MgMnSe2 in I-42d, no. 122
functional: DFT (LDA)
density: 4.18 g/cm3

ZnHfTeO6 in P312, no. 149
functional: r²SCANh
enthalpy of formation: -2.11 eV per atom

Ba2YBiO6 in C2/m
functional: DFT-PBE
density: 6.83 g/cm3
cohesive energy per atom: 5.34 eV per atom

NbReNi2B2 in Pmc21, no. 26
functional: DFT-PBE
atomic volume: 10.6 A^3/atom

lanthanum hexaboride (LaB6) in Pm-3m, no. 221
functional: DFT-PBEsol
λ_ep: 0.209
mean free path l_e of conduction electrons at room temperature: 24.28 nm
measured: electron–phonon coupling constant 0.33 (by McMillan's formula, from superconducting transition temperature)

HgF in I4/mmm
functional: r²SCAN+rVV10
density: 10.26 g/cm3
cohesive energy per atom: 2.19 eV per atom
measured: density 8.73 g/cm³ (288 K)

RbF3 in R-3m, no. 166
functional: DD-r²SCANH with spin-orbit coupling
excess of the smallest direct bandgap over the fundamental bandgap at the DD-r2SCANH level: 0.00 eV

C4H4O4Br2 in C2/c, no. 15
functional: r²SCAN+D4
calculated E_g (direct): 4.05 eV

Mg2Mo3O8 in P3m1, no. 156
functional: DFT-r2SCAN
density: 5.35 g/cm3
cohesive energy per atom: 5.67 eV per atom

SnGe in P63mc, no. 186, -2.4% uniaxial strain along [0001]
functional: DFT (LDA)
lowest Γ-point phonon frequency excluding acoustic modes (imaginary reported as negative): 36.75 cm^-1

Sr(SCN)2 in C2/c
functional: DFT-r2SCAN
net magnetization: 0.00 μB/atom

Pb2MgS2Se in P-3m1, no. 164
functional: PET-OMAD-S (machine-learned potential)
elastic stiffness coefficient c44: 44.20 GPa
isotropic Poisson ratio (VRH): 0.277
polycrystalline longitudinal elastic wave velocity v_l: 3.789 km/s
S-wave velocity of the polycrystalline material: 2.104 km/s
Debye characteristic temperature from elastic data: 243.0 K

CsCuBeS2 in Cmme, no. 67
functional: DFT-HSE06
calculated E_g: 2.86 eV

KCo4O8 in P63/mmc
functional: DFT-r2SCAN
remark: the magnetic order is undecided
net magnetization: 0.00 μB/atom

picotpaulite (TlFe2S3)
functional: DFT-r2SCAN
volume magnetization μ_0M: 0.00 T
energy of the lowest non-ferromagnetic order relative to the ferromagnetic state: -525 meV per magnetic atom

CaPt(CN)2 in Amm2
functional: DFT-r2SCAN
atomic volume: 18.0 A^3/atom

AlTaO4 in I41md
functional: DFT-r2SCAN
electron density-of-states effective mass: 1.59 m_e
smallest principal value of the conduction-band effective mass tensor: 0.72 m_e
electron effective mass in the heaviest direction: 2.45 m_e
splitting between the lowest and next conduction bands at the conduction band minimum: 0.76 eV
hole density-of-states effective mass: 1.80 m_e
lowest hole effective mass in any crystal direction: 1.65 m_e

NaSeO3 in P21/m, no. 11
functional: DFT-HSE06
calculated E_g (direct): 5.56 eV

MoRuCo2 in P4/mmm, no. 123
functional: DFT-r2SCAN
lowest Γ-point phonon frequency excluding acoustic modes (imaginary reported as negative): 148.7 cm^-1

B1 zinc selenide
functional: PW91
calculated E_g: 0.00 eV
measured: ZnSe (phase not stated): band gap 2.7 eV (300 K, direct; zincblende and wurtzite not distinguished)

K4CrP2Br2 in P2/m, no. 10
functional: r²SCAN+rVV10
net magnetization: 0.00 μB/atom

beta-RbCrCl3
functional: r²SCAN+U
density: 2.99 g/cm3
E_hull (compound itself excluded from the hull): -8 meV per atom

Hf2InB2 in P-6m2, no. 187
functional: r²SCAN+rVV10, for the best-conducting or the mean polarisation
energy of the lowest-lying plasmon mode for the most conducting or the mean polarization: 17.70 eV

CdHgSTe in R3m, no. 160, (11-20) face, 8.7 Å film
functional: SevenNet-0 (machine-learned potential)
γ_surf: 0.07 J/m2